Computed values

Q: What does r2SCAN meta-GGA give for BaCoNiAs2 in I-4m2?
A: The mean Ba Bader volume is 25.8 Å3, the mean Co Bader volume is 13.1 Å3, the mean Ni Bader volume is 13.5 Å3 and the mean As Bader volume is 23.7 Å3.

Task: estimate the r2SCAN+rVV10 result for ordered Rb$_{0.5}$K$_{0.25}$Na$_{0.25}$Cl in Imma, no. 74.
Answer: mean Rb Bader volume 28.1 Å3, mean K Bader volume 20.6 Å3, mean Na Bader volume 10.3 Å3 and mean Cl Bader volume 38.6 Å3

Task: estimate the r2SCAN meta-GGA result for Sn$_{2}$PdRuSr in P4/nmm, no. 129.
Answer: mean Sr Bader volume 19.3 Å3, mean Ru Bader volume 22.6 Å3, mean Pd Bader volume 25.1 Å3 and mean Sn Bader volume 23.6 Å3

Task: estimate the r2SCAN+rVV10 result for Mg2InBi2 in P4/mbm.
Answer: mean Mg Bader volume 8.2 Å3, mean In Bader volume 30.7 Å3 and mean Bi Bader volume 43.8 Å3

Q: What does r2SCAN+rVV10 give for NaReH2Cl8 in P-1?
A: The mean Na Bader volume is 9.3 Å3, the mean Re Bader volume is 12.4 Å3, the mean H Bader volume is 3.9 Å3 and the mean Cl Bader volume is 30.1 Å3.

Q: What does r2SCAN meta-GGA give for Ti2VCuN in P4/mmm?
A: The mean Ti Bader volume is 10.6 Å3, the mean V Bader volume is 12.1 Å3, the mean Cu Bader volume is 20.6 Å3 and the mean N Bader volume is 10.8 Å3.

Task: estimate the r2SCAN+rVV10 result for YSrSb in I4/mmm, no. 139.
Answer: mean Sr Bader volume 22.5 Å3, mean Y Bader volume 24.8 Å3 and mean Sb Bader volume 52.0 Å3

Q: What does r2SCAN meta-GGA give for ZnIr$_{4}$Rh$_{5}$ in P4/mmm, no. 123?
A: The mean Rh Bader volume is 13.6 Å3, the mean Ir Bader volume is 14.9 Å3 and the mean Zn Bader volume is 11.1 Å3.

Q: What does r2SCAN meta-GGA give for Zn$_{4}$La$_{3}$Sr in P4/mmm, no. 123?
A: The mean Sr Bader volume is 20.5 Å3, the mean La Bader volume is 26.4 Å3 and the mean Zn Bader volume is 29.2 Å3.

Q: What does r2SCAN meta-GGA give for VTiMnSe$_{2}$S$_{2}$ in Cm, no. 8?
A: The mean Mn Bader volume is 11.5 Å3, the mean Ti Bader volume is 9.5 Å3, the mean V Bader volume is 10.5 Å3, the mean Se Bader volume is 26.6 Å3 and the mean S Bader volume is 24.9 Å3.

Q: What does r2SCAN meta-GGA give for ordered Mg$_{0.5}$Cd$_{0.5}$In$_{2}$S$_{4}$ in R3m, no. 160?
A: The mean Mg Bader volume is 5.7 Å3, the mean Cd Bader volume is 20.6 Å3, the mean In Bader volume is 16.3 Å3 and the mean S Bader volume is 28.4 Å3.

Task: estimate the r2SCAN meta-GGA result for Zr$_{2}$ScAg$_{2}$S$_{6}$ in P$\bar{3}$1m, no. 162.
Answer: mean Ag Bader volume 18.4 Å3, mean Sc Bader volume 10.2 Å3, mean Zr Bader volume 12.6 Å3 and mean S Bader volume 25.8 Å3

Task: estimate the r2SCAN+rVV10 result for SnMg$_{2}$Tl$_{3}$Cl$_{9}$ in P$\bar{3}$m1, no. 164.
Answer: mean Tl Bader volume 33.3 Å3, mean Mg Bader volume 5.4 Å3, mean Sn Bader volume 20.5 Å3 and mean Cl Bader volume 30.3 Å3

Q: What does r2SCAN meta-GGA give for BeZnGe2As4 in I-4?
A: The mean Be Bader volume is 2.8 Å3, the mean Zn Bader volume is 15.5 Å3, the mean Ge Bader volume is 19.0 Å3 and the mean As Bader volume is 28.2 Å3.

Task: estimate the r2SCAN meta-GGA result for ordered Sr$_{3}$Mg$_{0.5}$Zn$_{0.5}$ in I4/mmm, no. 139.
Answer: mean Sr Bader volume 41.1 Å3, mean Mg Bader volume 57.6 Å3 and mean Zn Bader volume 51.5 Å3

Q: What does r2SCAN meta-GGA give for RbV3O8 in P21/m?
A: The mean Rb Bader volume is 26.8 Å3, the mean V Bader volume is 6.8 Å3 and the mean O Bader volume is 14.9 Å3.

Task: estimate the r2SCAN+rVV10 result for Nb3PoCl7 in P63mc.
Answer: mean Nb Bader volume 13.8 Å3, mean Po Bader volume 38.1 Å3 and mean Cl Bader volume 27.3 Å3

Task: estimate the r2SCAN meta-GGA result for TaVCrRu in F-43m.
Answer: mean Ta Bader volume 14.1 Å3, mean V Bader volume 10.2 Å3, mean Cr Bader volume 12.7 Å3 and mean Ru Bader volume 19.1 Å3

Task: estimate the r2SCAN meta-GGA result for PdSrP in Pmc2$_{1}$, no. 26.
Answer: mean Sr Bader volume 18.6 Å3, mean Pd Bader volume 23.2 Å3 and mean P Bader volume 24.1 Å3

Task: estimate the r2SCAN meta-GGA result for IrRh$_{2}$Ge$_{4}$ in C2/m, no. 12.
Answer: mean Rh Bader volume 17.6 Å3, mean Ir Bader volume 20.0 Å3 and mean Ge Bader volume 16.5 Å3

Q: What does r2SCAN+rVV10 give for HgTlLiTe$_{2}$ in C2/m, no. 12?
A: The mean Li Bader volume is 4.0 Å3, the mean Tl Bader volume is 30.9 Å3, the mean Hg Bader volume is 28.4 Å3 and the mean Te Bader volume is 42.5 Å3.

Task: estimate the r2SCAN meta-GGA result for monoclinic Co4Al13 in C2/m.
Answer: mean Co Bader volume 30.5 Å3 and mean Al Bader volume 8.9 Å3

Q: What does r2SCAN+rVV10 give for SnCaFr$_{2}$Cl$_{6}$ in Fm$\bar{3}$m, no. 225?
A: The mean Fr Bader volume is 44.5 Å3, the mean Ca Bader volume is 12.7 Å3, the mean Sn Bader volume is 20.9 Å3 and the mean Cl Bader volume is 34.3 Å3.

Q: What does r2SCAN+rVV10 give for Ce2SeCl2F2 in R-3m?
A: The mean Ce Bader volume is 18.6 Å3, the mean Se Bader volume is 30.7 Å3, the mean Cl Bader volume is 30.9 Å3 and the mean F Bader volume is 11.7 Å3.

Q: What does r2SCAN meta-GGA give for FeCaSi$_{3}$ in I4mm, no. 107?
A: The mean Ca Bader volume is 12.5 Å3, the mean Fe Bader volume is 15.3 Å3 and the mean Si Bader volume is 17.4 Å3.

Q: What does r2SCAN+rVV10 give for Nb$_{6}$GdCsCl$_{18}$ in R3, no. 146?
A: The mean Cs Bader volume is 34.3 Å3, the mean Gd Bader volume is 16.3 Å3, the mean Nb Bader volume is 13.7 Å3 and the mean Cl Bader volume is 27.4 Å3.

Q: What does r2SCAN meta-GGA give for ordered Ba$_{0.625}$Sr$_{0.125}$Ca$_{0.25}$ in Pmc2$_{1}$, no. 26?
A: The mean Ba Bader volume is 55.5 Å3, the mean Sr Bader volume is 58.0 Å3 and the mean Ca Bader volume is 66.9 Å3.

Task: estimate the r2SCAN meta-GGA result for NbTi$_{2}$N in R$\bar{3}$m, no. 166.
Answer: mean Ti Bader volume 10.5 Å3, mean Nb Bader volume 23.4 Å3 and mean N Bader volume 11.0 Å3

Q: What does r2SCAN+U give for NiMgBaF$_{7}$ in P2$_{1}$/c, no. 14?
A: The mean Ba Bader volume is 23.0 Å3, the mean Mg Bader volume is 4.5 Å3, the mean Ni Bader volume is 7.0 Å3 and the mean F Bader volume is 13.1 Å3.

Task: estimate the r2SCAN meta-GGA result for SnIn$_{4}$Zn$_{3}$Ba$_{2}$ in P$\bar{4}$m2, no. 115.
Answer: mean Ba Bader volume 28.4 Å3, mean Zn Bader volume 22.1 Å3, mean In Bader volume 28.3 Å3 and mean Sn Bader volume 30.7 Å3

Task: estimate the r2SCAN+U result for FeMgCa$_{3}$NaSi$_{4}$O$_{14}$ in P1, no. 1.
Answer: mean Na Bader volume 9.4 Å3, mean Ca Bader volume 12.3 Å3, mean Mg Bader volume 4.9 Å3, mean Fe Bader volume 9.2 Å3, mean Si Bader volume 2.8 Å3 and mean O Bader volume 16.8 Å3

Q: What does r2SCAN meta-GGA give for Ag3InGa3 in P63/mmc?
A: The mean Ag Bader volume is 19.7 Å3, the mean In Bader volume is 21.3 Å3 and the mean Ga Bader volume is 18.9 Å3.